r2SCAN+rVV10 run on CsNaSn2Br6 (space group R3), 119Sn Mössbauer spectrum finished: mean isomer shift δ with respect to CaSnO3 or SnO2 = 3.94 mm/s
r2SCAN run on NbMnSn4 (space group P6222), recoil-free γ-ray resonance absorption by tin-119 finished: mean isomer shift δ with respect to CaSnO3 or SnO2 = 2.25 mm/s
r2SCAN run on Sr2Cu4Sn3Ge (space group P-4m2), 119Sn Mössbauer spectrum finished: mean isomer shift δ with respect to CaSnO3 or SnO2 = 1.91 mm/s
r2SCAN run on Ba2NiRhSn4 (space group Amm2), recoil-free γ-ray resonance absorption by tin-119 finished: mean isomer shift δ with respect to CaSnO3 or SnO2 = 1.97 mm/s
r2SCAN+rVV10 run on Sn3O2F2 (space group Pnma), 119Sn Mössbauer spectrum finished: mean isomer shift δ with respect to CaSnO3 or SnO2 = 3.03 mm/s
r2SCAN run on Ba3Sn13 (space group Amm2), recoil-free γ-ray resonance absorption by tin-119 finished: mean isomer shift δ with respect to CaSnO3 or SnO2 = 2.61 mm/s
r2SCAN run on Sr2Rh4AuSn3 (space group P-4m2), recoil-free γ-ray resonance absorption by tin-119 finished: mean isomer shift δ with respect to CaSnO3 or SnO2 = 1.77 mm/s
r2SCAN run on La2Pd4Sn3 (space group Cmce), 119Sn Mössbauer spectrum finished: mean isomer shift δ with respect to CaSnO3 or SnO2 = 1.78 mm/s
r2SCAN run on Ba2NiIr3Sn4 (space group P-4m2), recoil-free γ-ray resonance absorption by tin-119 finished: mean isomer shift δ with respect to CaSnO3 or SnO2 = 1.73 mm/s
r2SCAN run on ZrCo2Sn2 (space group Pmmn), recoil-free γ-ray resonance absorption by tin-119 finished: mean isomer shift δ with respect to CaSnO3 or SnO2 = 1.59 mm/s
r2SCAN run on Sr3In2Sn3 (space group Cmcm), recoil-free γ-ray resonance absorption by tin-119 finished: mean isomer shift δ with respect to CaSnO3 or SnO2 = 2.13 mm/s